First-principles data

Within a learned potential, harmonic, on a structure that the potential relaxed and DFT didn't, Ca₃MoO₆ (P2₁/c, monoclinic) is found to have an edge ratio ν_high/ν_low of the lowest-lying vibrational band gap predicted by an ML potential (1 for a gapless spectrum) of 1.06, a ZPE (MLIP) of 63.4 meV per atom and a vibrational contribution to the entropy at T = 298 K (ML potential) of 199 J/(mol K).

Within r2SCAN, harmonic, Cs₂Zr₉Ru₁₂Al₅Sb₂ (P4̄m2, tetragonal) (element: Cs) is found to have an upper-to-lower edge frequency ratio of the lowest phonon band gap (r2SCAN, 1 if no gap) of 1.07, a ZPVE (r²SCAN) of 32.0 meV per atom, a vibrational entropy S_vib at 298 K (r2SCAN) of 987 J/(mol K), an average vibrational frequency of Cs (r2SCAN) of 60 cm⁻¹ and a mean force constant of Cs (r2SCAN) of 31 N/m.

Within r2SCAN+U, BaSr₂FeO₅ (Immm, orthorhombic) is found to have an energy above the convex hull of 39 meV per atom, a N(E_F) of 0.40 per eV per atom, an unenhanced Sommerfeld coefficient γ of 8.55 mJ/(mol K²) and a density of 5.56 g/cm^3.

CoNiAl₅ (Cm, monoclinic) was studied in PBEsol+DMFT, where its electronic specific heat coefficient equals 10.689 mJ/(mol K²).

In the lab, BaF2 (Fm-3m) shows a heat capacity of 71.1 J/(mol K) (300.7 K) and a standard entropy of 23.03 cal/(mol K) (298 K). In the lab, BaF2 (fluorite, Fm-3m) shows a Grüneisen parameter of 1.57 (thermal expansion data). PbCl2-type BaF₂ was studied in PBEsol, where its lowest Γ-point phonon frequency excluding acoustic modes (imaginary reported as negative) equals 38.37 cm⁻¹, its mean linear expansion coefficient α at 300 K equals 22.65 ppm/K, its thermodynamic Grüneisen parameter γ_th at 300 K equals 1.806, its heat capacity C_p at 300 K equals 72.36 J/(mol K) and its third-law entropy at 298.15 K equals 99.42 J/(mol K).

amorphous Ni50B25W17Ta8 was studied in r2SCAN (remark: a learned potential made the glass), where its vibrational entropy (300 K) equals 3.21 k_B per atom and its zero-point vibrational energy (ZPVE) equals 49.1 meV per atom.

Within PBEsol+DMFT, TaVMn4Ga2 (I4/mmm) is found to have an electronic specific heat coefficient of 122.00 mJ/(mol K²).

Ba₃Pd₃Ge (Cmcm, orthorhombic) was studied in r2SCAN, where its energy above the convex hull equals 89 meV per atom, its crystal binding energy relative to isolated atoms equals 3.78 eV per atom, its N(E_F) equals 0.68 per eV per atom, its unenhanced Sommerfeld coefficient γ equals 11.13 mJ/(mol K²) and its density equals 6.92 g/cm^3.

Within r2SCAN, LaCuZnSi₂ (I4̄m2, tetragonal) is found to have an energy above the convex hull of 0.0 meV per atom, a crystal binding energy relative to isolated atoms of 4.29 eV per atom, a N(E_F) of 0.22 per eV per atom, an unenhanced Sommerfeld coefficient γ of 2.65 mJ/(mol K²) and a density of 6.08 g/cm^3.

GaAl₃As₄ (Cm, monoclinic) was studied in PBEsol, where its lowest Γ-point phonon frequency excluding acoustic modes (imaginary reported as negative) equals 61.52 cm⁻¹, its mean linear expansion coefficient α at 300 K equals 3.687 ppm/K, its thermodynamic Grüneisen parameter γ_th at 300 K equals 0.486, its heat capacity C_p at 300 K equals 179.28 J/(mol K) and its third-law entropy at 298.15 K equals 235.20 J/(mol K).

Within PBEsol+DMFT, GeCu₃O₄ (Pc, monoclinic) is found to have an electronic specific heat coefficient of 24.408 mJ/(mol K²).

amorphous S₅₈Ge₃₁Sb₁₁ was studied in r2SCAN+rVV10 (remark: a learned potential made the glass), where its vibrational entropy (300 K) equals 3.99 k_B per atom and its zero-point vibrational energy (ZPVE) equals 37.5 meV per atom.